Mg6AgAu5 (space group Cmmm)
functional: r²SCAN
Ag 4d PDOS at E$_{F}$ (states/eV/Ag atom): 0.026
Au 5d PDOS at E$_{F}$ (states/eV/Au atom): 0.043

Ge2 La6 P1 Se3 (space group #12)
functional: r²SCAN+rVV10
La 5d PDOS at E$_{F}$ (states/eV/La atom): 0.31
La 4f PDOS at E$_{F}$ (states/eV/La atom): 0.042
Ge 4s PDOS at E$_{F}$ (states/eV/Ge atom): 0.001
Ge 4p PDOS at E$_{F}$ (states/eV/Ge atom): 0.12
P 3p PDOS at E$_{F}$ (states/eV/P atom): 0.041
Se 4p PDOS at E$_{F}$ (states/eV/Se atom): 0.040

Al1 Sc1 (space group #55)
functional: r²SCAN
Sc 3d PDOS at E$_{F}$ (states/eV/Sc atom): 0.79
Al 3p PDOS at E$_{F}$ (states/eV/Al atom): 0.15

Pd4Cu5 (space group I4/mmm)
functional: r²SCAN
Pd 4d PDOS at E$_{F}$ (states/eV/Pd atom): 0.61
Cu 3d PDOS at E$_{F}$ (states/eV/Cu atom): 0.16

Sc5Ni4Ge4Si2 (space group Immm)
functional: r²SCAN
Sc 3d PDOS at E$_{F}$ (states/eV/Sc atom): 0.50
Ni 3d PDOS at E$_{F}$ (states/eV/Ni atom): 0.29
Ge 4s PDOS at E$_{F}$ (states/eV/Ge atom): 0.010
Ge 4p PDOS at E$_{F}$ (states/eV/Ge atom): 0.16
Si 3p PDOS at E$_{F}$ (states/eV/Si atom): 0.089

Cu4 Ge4 Nb5 (space group #87)
functional: r²SCAN
Nb 4d PDOS at E$_{F}$ (states/eV/Nb atom): 0.54
Cu 3d PDOS at E$_{F}$ (states/eV/Cu atom): 0.079
Ge 4s PDOS at E$_{F}$ (states/eV/Ge atom): 0.010
Ge 4p PDOS at E$_{F}$ (states/eV/Ge atom): 0.10

Au2 Ba1 In1 (space group #194)
functional: r²SCAN
Ba 5d PDOS at E$_{F}$ (states/eV/Ba atom): 0.50
Au 5d PDOS at E$_{F}$ (states/eV/Au atom): 0.088
In 5s PDOS at E$_{F}$ (states/eV/In atom): 0.065
In 5p PDOS at E$_{F}$ (states/eV/In atom): 0.96

Ag3 Ga3 Mg10 (space group #189)
functional: r²SCAN
Ag 4d PDOS at E$_{F}$ (states/eV/Ag atom): 0.021
Ga 4s PDOS at E$_{F}$ (states/eV/Ga atom): 0.047
Ga 4p PDOS at E$_{F}$ (states/eV/Ga atom): 0.54

Au2 In3 Sn1 (space group #160)
functional: r²SCAN
Au 5d PDOS at E$_{F}$ (states/eV/Au atom): 0.077
In 5s PDOS at E$_{F}$ (states/eV/In atom): 0.10
In 5p PDOS at E$_{F}$ (states/eV/In atom): 0.31
Sn 5s PDOS at E$_{F}$ (states/eV/Sn atom): 0.085
Sn 5p PDOS at E$_{F}$ (states/eV/Sn atom): 0.40

MgAu6Ga (space group P4/mmm)
functional: r²SCAN
Au 5d PDOS at E$_{F}$ (states/eV/Au atom): 0.11
Ga 4s PDOS at E$_{F}$ (states/eV/Ga atom): 0.19
Ga 4p PDOS at E$_{F}$ (states/eV/Ga atom): 0.59

Ag1 Rh2 Sn4 (space group #166)
functional: r²SCAN
Rh 4d PDOS at E$_{F}$ (states/eV/Rh atom): 0.39
Ag 4d PDOS at E$_{F}$ (states/eV/Ag atom): 0.058
Sn 5s PDOS at E$_{F}$ (states/eV/Sn atom): 0.055
Sn 5p PDOS at E$_{F}$ (states/eV/Sn atom): 0.36

Au1 Hf6 Pt1 (space group #200)
functional: r²SCAN
Hf 5d PDOS at E$_{F}$ (states/eV/Hf atom): 1.04
Pt 5d PDOS at E$_{F}$ (states/eV/Pt atom): 0.22
Au 5d PDOS at E$_{F}$ (states/eV/Au atom): 0.098

Fe5 Si1 (space group #65)
functional: r²SCAN
Fe 3d PDOS at E$_{F}$ (states/eV/Fe atom): 0.53
Si 3p PDOS at E$_{F}$ (states/eV/Si atom): 0.23

Cr1 N3 Sr1 (space group #11)
functional: r²SCAN
Sr 4d PDOS at E$_{F}$ (states/eV/Sr atom): 0.028
Cr 3d PDOS at E$_{F}$ (states/eV/Cr atom): 0.29
N 2p PDOS at E$_{F}$ (states/eV/N atom): 0.090

Eu1 O4 Se1 (space group #63)
functional: r²SCAN
Eu 5d PDOS at E$_{F}$ (states/eV/Eu atom): 0.002
Eu 4f PDOS at E$_{F}$ (states/eV/Eu atom): 1.40
Se 4p PDOS at E$_{F}$ (states/eV/Se atom): 0.002
O 2p PDOS at E$_{F}$ (states/eV/O atom): 0.005

As1 Co1 Nd1 O1 (space group #129)
functional: r²SCAN
Nd 5d PDOS at E$_{F}$ (states/eV/Nd atom): 0.098
Co 3d PDOS at E$_{F}$ (states/eV/Co atom): 0.48
As 4s PDOS at E$_{F}$ (states/eV/As atom): 0.006
As 4p PDOS at E$_{F}$ (states/eV/As atom): 0.26
O 2p PDOS at E$_{F}$ (states/eV/O atom): 0.029

Cu1 Ga4 Pt1 (space group #123)
functional: r²SCAN
Pt 5d PDOS at E$_{F}$ (states/eV/Pt atom): 0.20
Cu 3d PDOS at E$_{F}$ (states/eV/Cu atom): 0.095
Ga 4s PDOS at E$_{F}$ (states/eV/Ga atom): 0.071
Ga 4p PDOS at E$_{F}$ (states/eV/Ga atom): 0.32

Ni1 Te2 Y6 (space group #189)
functional: r²SCAN+rVV10
Y 4d PDOS at E$_{F}$ (states/eV/Y atom): 0.83
Ni 3d PDOS at E$_{F}$ (states/eV/Ni atom): 0.32
Te 5s PDOS at E$_{F}$ (states/eV/Te atom): 0.005
Te 5p PDOS at E$_{F}$ (states/eV/Te atom): 0.046

Nd1 Ni1 Si2 (space group #63)
functional: r²SCAN
Nd 5d PDOS at E$_{F}$ (states/eV/Nd atom): 0.55
Ni 3d PDOS at E$_{F}$ (states/eV/Ni atom): 0.41
Si 3p PDOS at E$_{F}$ (states/eV/Si atom): 0.22

Al1 Au2 Sr2 (space group #15)
functional: r²SCAN
Sr 4d PDOS at E$_{F}$ (states/eV/Sr atom): 0.60
Au 5d PDOS at E$_{F}$ (states/eV/Au atom): 0.093
Al 3p PDOS at E$_{F}$ (states/eV/Al atom): 0.92

Al1 Cu1 Pd1 Zr1 (space group #164)
functional: r²SCAN
Zr 4d PDOS at E$_{F}$ (states/eV/Zr atom): 1.03
Pd 4d PDOS at E$_{F}$ (states/eV/Pd atom): 0.17
Cu 3d PDOS at E$_{F}$ (states/eV/Cu atom): 0.13
Al 3p PDOS at E$_{F}$ (states/eV/Al atom): 0.50

Pt4 Sc1 Zn3 (space group #139)
functional: r²SCAN
Sc 3d PDOS at E$_{F}$ (states/eV/Sc atom): 0.44
Pt 5d PDOS at E$_{F}$ (states/eV/Pt atom): 0.13
Zn 3d PDOS at E$_{F}$ (states/eV/Zn atom): 0.007

Ga3 Rh1 Y4 (space group #25)
functional: r²SCAN
Y 4d PDOS at E$_{F}$ (states/eV/Y atom): 1.03
Rh 4d PDOS at E$_{F}$ (states/eV/Rh atom): 0.45
Ga 4s PDOS at E$_{F}$ (states/eV/Ga atom): 0.019
Ga 4p PDOS at E$_{F}$ (states/eV/Ga atom): 0.54

In3 Rh1 Sc3 Sn2 (space group #189)
functional: r²SCAN
Sc 3d PDOS at E$_{F}$ (states/eV/Sc atom): 0.65
Rh 4d PDOS at E$_{F}$ (states/eV/Rh atom): 0.22
In 5s PDOS at E$_{F}$ (states/eV/In atom): 0.018
In 5p PDOS at E$_{F}$ (states/eV/In atom): 0.14
Sn 5s PDOS at E$_{F}$ (states/eV/Sn atom): 0.012
Sn 5p PDOS at E$_{F}$ (states/eV/Sn atom): 0.080